Simulation summary

* VSe4I in C2/c: r2SCAN+D4 total magnetic moment 0.00 μB/formula unit